Q: What does r2SCAN+U give for F5FeMn [C2/c]?
A: The 1D u_rms(Mn) at 298 K is 0.105 Å, the 1D u_rms(Fe) at 298 K is 0.086 Å and the 1D u_rms(F) at 298 K is 0.146 Å.